Calculated properties

When niobium at the titanium position in layered perovskite Ti2Ca3O7 is calculated with DD-RSH-CAM (remark: further charges may be stable), the transition level above valence band (+1/0) is 4.67 eV. When a nitrogen-on-oxygen antisite defect in Sr3P6O6N8 in No. 147 is calculated with DD-RSH-CAM, the transition level above valence band (+1/0) is 1.00 eV, the transition level below conduction band (+1/0) is 6.37 eV, the transition level above valence band (0/-1) is 2.35 eV and the transition level below conduction band (0/-1) is 5.02 eV. We ran HSE on sulfur at the chlorine position in C21H14BrClN2 in No. 2 and found that its transition level above valence band (0/-1) is 2.25 eV and its transition level below conduction band (0/-1) is 1.76 eV. We ran DD-RSH-CAM on O vacancy in Pr2MoB2O9 in P-1 (site 2i at 0.36 0.06 0.38) (remark: further charges may be stable; 4f levels left out) and found that its transition level above valence band (+2/+1) is 3.21 eV, its transition level below conduction band (+2/+1) is 3.24 eV, its transition level above valence band (+1/0) is 4.41 eV and its transition level below conduction band (+1/0) is 2.03 eV. When C on Sb's site in Ga2SbAs in I-42d is calculated with r2SCAN+rVV10 with HSE06 band edges, the transition level above valence band (0/-1) is 0.01 eV and the transition level below conduction band (0/-1) is 1.05 eV. We ran HSE on aluminum at the germanium position in Be2GeSiP4 in No. 82 and found that its transition level above valence band (0/-1) is 0.06 eV and its transition level below conduction band (0/-1) is 1.52 eV. When a vacancy of Si next to interstitial O in β-Si3N4 in P63/m is calculated with PBE0 (remark: v_Si–O_i(-1) can rearrange into a lower defect; v_Si–O_i(-2) can rearrange into a lower defect; v_Si–O_i can rearrange into a lower defect), the transition level above valence band (-1/-2) is 2.85 eV. We ran DD-RSH-CAM on C on O's site in MgSO4 in Cmcm (site 8f at 0 0.25 0.06) and found that its transition level above valence band (+2/+1) is 4.38 eV, its transition level below conduction band (+2/+1) is 6.32 eV, its transition level above valence band (+1/0) is 4.98 eV, its transition level below conduction band (+1/0) is 5.72 eV, its transition level above valence band (0/-1) is 6.49 eV and its transition level below conduction band (0/-1) is 4.22 eV. When a vacant phosphorus site in ZnYPO in No. 166 is calculated with DD-RSH-CAM, the transition level above valence band (+1/0) is 1.49 eV and the transition level below conduction band (+1/0) is 0.79 eV. When fluorine at the oxygen position in Mg2SiO4 in No. 164 (6i position, fractional coordinates 0.19, 0.81, 0.22) is calculated with r2SCAN with HSE06 band edges, the transition level above valence band (+1/-1) is 5.19 eV and the transition level below conduction band (+1/-1) is 1.48 eV. We ran DD-RSH-CAM on nitrogen at the oxygen position in BiSrO2Br in No. 63 and found that its transition level above valence band (+3/+2) is 1.02 eV, its transition level below conduction band (+3/+2) is 4.25 eV, its transition level above valence band (0/-1) is 2.32 eV and its transition level below conduction band (0/-1) is 2.95 eV. We ran r2SCAN+rVV10 with HSE06 band edges on fluorine at the tellurium position in Cd4Te3Se in No. 25 (1c position, (x, y, z) = (0.5, 0, 0.26)) and found that its transition level above valence band (+1/-1) is 1.14 eV and its transition level below conduction band (+1/-1) is 0.26 eV. When Se vacancy in LaBiCu2O2Se2 in P4mm (site 1a at 0 0 0.48) is calculated with DD-RSH-CAM (remark: further charges may be stable), the transition level above valence band (+2/0) is 0.91 eV and the transition level below conduction band (+2/0) is 0.39 eV. When oxygen at the nitrogen position in β-Ca3N2 is calculated with r2SCAN with HSE06 band edges (remark: further charges may be stable), the transition level above valence band (+1/0) is 1.70 eV and the transition level below conduction band (+1/0) is 0.02 eV. We ran HSE on F on Se's site in PdSe2 in P21/c and found that its transition level above valence band (0/-1) is 0.65 eV and its transition level below conduction band (0/-1) is 0.39 eV. We ran HSE on the oxygen self-interstitial in ZnY2O4 in No. 12 and found that its transition level above valence band (+2/0) is 0.56 eV, its transition level below conduction band (+2/0) is 4.07 eV, its transition level above valence band (0/-2) is 1.28 eV and its transition level below conduction band (0/-2) is 3.35 eV.